Calculated properties

compound & symmetry & theory & result \\
\hline
PdH & Fm-3m & r2SCAN & cell volume (Z = 4) 69.04 Å³; volume per atom 8.630 Å³ \\
HgMgSeTe & R3m & PBEsol & cell volume (hexagonal axes) 365.6 Å³; number of formula units Z 3 \\
KFe2As2 & I4/mmm & MACE-MPA-0 (machine-learned potential) & cell volume 199.6 Å³; number of atoms in the cell 10 \\
In₃Ga₃NP₄As & No. 1 & HSE06 & cell volume 256.9 Å³; number of atoms in the cell 12; volume per atom 21.41 Å³ \\